According to DFT-r2SCAN, calcium palladium fluoride (CaPdF4) [I4/mcm, No. 140] (remark: without LO-TO splitting) has a highest-frequency Γ mode without LO–TO splitting of 518 cm^-1.
According to DFT-r2SCAN, RbIrPO6 [P312, No. 149] has a net magnetic moment μ of 0.30 μB per atom.
At the DFT-r2SCAN level, yttrium cobalt gallium germanide (Y2CoGa4Ge2) [I4/mmm, No. 139] shows an unscreened Drude plasma energy of 3.57 eV, a minimum unscreened plasma energy over polarizations of 2.09 eV, a lowest volume plasmon energy Ep of 15.16 eV, an αs (opaque sample) of 48 %, a visible light transmittance of a 10 nm film of 23 % and a hyperbolic bandwidth of 0.06 eV.
According to DFT-r2SCAN, Ca2Pt6Si3 [P-62m] has a wavelength of the reflectance dip of 520 nm and a reflectance R(λ_dip) of 48 %.
At the DFT-r2SCAN level, manganese chromium vanadium telluride (MnCr2VTe4) [P-1, No. 2] shows a mass density of 6.24 g/cm^3, an energy relative to competing phases of 68 meV/atom and an atomization energy per atom of 3.44 eV per atom.
At the r2SCAN+rVV10 level, MoTeSe [R3m, No. 160] shows a hull distance of 25 meV/atom, an atomization energy per atom of 4.24 eV per atom, a mass density of 7.29 g/cm^3 and a spin-orbit-corrected formation energy per atom of -0.499 eV per atom.
At the the bands' velocities (r2SCAN, with PBEsol's spin-orbit correction) level, Sc2SbS [Pnma] shows a r2SCAN plasma frequency of 2.24 eV.
At the DFT-r2SCAN level, lithium neptunium tin sulfide (Li3NpSn2S6) [C2/m, No. 12] shows an absolute value of the spin moment μS at the Np site (SOC included) of 2.79 μB.
At the DD-RSH-CAM+SOC level, Ga4Al4TeSe7 [P3m1, No. 156] (+2% uniaxial strain along [11-20], other dimensions held) shows a calculated Eg of 1.38 eV.
According to HSE06+D3, NBrCl [P-1, No. 2] has a volume of 29.8 Å³ per atom.
At the PET-OMAD-S (machine-learned potential) level, the Sr-Ti-Pt-Ga compound SrTiPt2Ga [I-4m2, No. 119] (-0.5% biaxial strain in the (001) plane) shows a strain energy per atom of 0.348 meV/atom and a mean in-plane normal stress in the tension-positive convention of -0.566 GPa.
According to DFT-r2SCAN, yttrium scandium sulfide (Y5ScS6) [C2/m, No. 12] has a shortest Sc–S bond length of 2.67 Å and a shortest Y–S bond length of 2.74 Å.
At the rigid-ion Morse (force field) level, barium tin titanium oxide (Ba2SnTiO6) [Fm-3m, No. 225] (-4.5% uniaxial strain along [110], other dimensions held) shows a strain energy per atom of 27.51 meV/atom and a uniaxial stress σ (positive in tension) of -15.43 GPa.
At the r2SCAN + SOC level, Na2GeOS2 [Cmc21, No. 36] shows a valence-band spin splitting Δv of 0.00 meV and a spin-orbit-induced spin splitting in the conduction band of 0.00 meV.
At the DFT-r2SCAN level, palladium aluminum silicide (Pd8Al17Si4) [I41/a, No. 88] shows an average Bader volume of Pd of 28.4 Å3, an average Bader volume of Al of 8.6 Å3 and an average Bader volume of Si of 17.6 Å3.
According to DFT-PBEsol, the (11-20) surface of calcium gold phosphide (CaAuP) [P63/mmc, No. 194] (6.3 Å film) (remark: doubtful: the gap is so narrow that the bands may be crossed or inverted) has a calculated Eg^dir of 0.048 eV.
At the DFT (LDA) level, BaSrAuBi [F-43m] shows a lowest optical-branch frequency at the BZ center (negative for an imaginary mode) of 45.61 cm^-1.
At the TPSSh level, AlGa2P2Sb [Cm, No. 8] (-2% biaxial strain in the (100) plane) shows a calculated Eg^dir of 1.110 eV.
According to CHGNet 0.3.0 (machine-learned potential), LaBi2O4Cl [P4/mmm, No. 123] (+1% biaxial strain in the (001) plane, other dimensions held) has a strain energy per atom of 2.122 meV/atom and a mean in-plane normal stress in the tension-positive convention of 1.786 GPa.
At the DFT-r2SCAN level, BaCa2MnPHF4 [R3m, No. 160] shows an energy relative to competing phases of 93 meV/atom.
According to DFT-r2SCAN, the V-Cr-Al compound V3Cr8Al [P3m1, No. 156] has a mean net atomic charge of V from Bader analysis of 0.84 e, a mean net atomic charge of Cr from Bader analysis of -0.45 e and a mean net atomic charge of Al from Bader analysis of 1.12 e.
According to r2SCAN+rVV10, C8H12BrN3O3S [P21, No. 4] has a G of 6.4 GPa, an E of 17.1 GPa, a Poisson coefficient of 0.34, a mass density of 1.90 g/cm^3, a K of 16.5 GPa and a universal anisotropy factor AU of 1.2.
According to DFT-PBEsol, the (11-20) surface of HfZrCTe [P-3m1] (7.0 Å film) has an electronic DOS in a window of about ±0.2 eV centered on the Fermi energy of 0.632 states/eV per atom.
In experiments on NiAs (P63/mmc), the formation enthalpy is -72 kJ/mol (hexagonal, 298 K). At the the RPA on formation and cohesion (on r2SCAN's orbitals) level, niccolite (NiAs) (remark: from grey As) shows an energy of formation from the elements within the RPA of -0.26 eV per atom.
At the DFT-r2SCAN level, lithium molybdenum nitride (LiMoN2) [P63/mmc, No. 194] shows a mass density of 5.72 g/cm^3, an energy relative to competing phases of 111 meV/atom, an atomization energy per atom of 4.84 eV per atom and a density of states at the Fermi level of 0.56 per eV per atom.
According to r2SCAN shifted to the HSE06 gap + SOC, cesium thallium bromide (Cs5TlBr6) [C2/m, No. 12] has a long-wavelength index of refraction of 1.71, an electronic part of the relative permittivity (εel) of 2.92, an index of refraction at 589 nm of 1.75, a long-wavelength birefringence of 0.001, a double refraction for 589 nm light of 0.002 and an Abbe's number of 26.
Experiment gives LaFeO3 (Pnma) a Néel temperature of 738 K and a Curie-Weiss temperature of -2000 K (very approximate, Curie-Weiss law poorly obeyed). According to DFT-r2SCAN, rhombohedral LaFeO3 [R-3c] has a Néel temperature TN of 689 K, a mean-field critical temperature of 930 K, a θCW of -854 K, a spin-wave bandwidth of 107 meV and a spin-wave velocity vsw (maximum) of 38 km/s.
At the DFT-r2SCAN level, MgHg4SeTe4 [Imm2] shows a volume of 34.0 Å³ per atom.
According to DFT-r2SCAN, the Ba-Au-In compound BaAu2In [P63/mmc, No. 194] has a shortest Au–In bond length of 2.84 Å and a shortest Ba–Au bond length of 3.42 Å.
At the r2SCAN+rVV10 level, cesium holmium silver telluride (CsHo2Ag3Te5) [Cmcm, No. 63] shows a per-atom electron population of the occupied Cs(5p) states of 6.0, an occupied Cs 5p band center relative to the valence band maximum of -8.82 eV, a per-atom electron population of the occupied Ag(4d) states of 9.9, an occupied Ag 4d band center relative to the valence band maximum of -4.38 eV, a per-atom electron population of the occupied Ho(5d) states of 1.9 and a per-atom electron population of the occupied Te(5s) states of 1.7.
At the DFT-r2SCAN level, Ta3Mn3Co3AlGa2 [Imm2, No. 44] (remark: doubtful: the gap is so narrow that the bands may be inverted) shows a hole effective mass mh* harmonically averaged over directions of 0.488 mₑ.
At the DFT-r2SCAN level, CsBiCl6 [R-3m] shows a formation energy from the elements of -1.11 eV per atom.